Computed values

Within HSE06+D3, monoclinic FeNb2S6 (Cm, No. 8) is found to have a minimum first-shell coordination distance d_min of Fe of 2.299 Å and a longest Fe bond length in the first coordination shell of 2.302 Å.